Computed values

[DFT-r2SCAN] ordered Y3SiSe1.5S0.5 (space group C2/m): electric field gradient Vzz at Si = 0.14 ×10²¹ V/m², asymmetry parameter η of the Si EFG tensor = 0.37, electric field gradient Vzz at S = -1.19 ×10²¹ V/m², asymmetry parameter η of the S EFG tensor = 0.05, modulus of the sulfur nuclear quadrupole coupling e²Qq/h = 2.00 MHz, highest NQR transition frequency for S = 1.00 MHz
[r²SCAN with spin–orbit coupling] MgCuP (space group Pnma), n-type conduction (remark: The undoped crystal's own electrons and holes change the coefficient by 10 μV/K or more up to 10¹⁸ per cm³ at 300 K, up to 10¹⁹ at 600 K and up to 10²⁰ at 900 K, and the second set's often at heavier doping and lower temperature too. Those values hang on the gap, and on giving electrons and holes the same relaxation time. r2SCAN usually makes a gap too narrow. HSE06 gives these bands a gap of 0.50 eV): Seebeck coefficient (1e+18 cm⁻³ doping, 300 K) = -340 μV/K, Seebeck coefficient (1e+19 cm⁻³ doping, 300 K) = -225 μV/K, Seebeck coefficient (1e+20 cm⁻³ doping, 300 K) = -75 μV/K